First-principles data

Formula	Symmetry	Theory	Volume of the conventional unit cell (Z = 4) [Å³]	Volume per atom [Å³]
Ta4NbGe3	I4/mcm	r2SCAN meta-GGA	527.2	16.48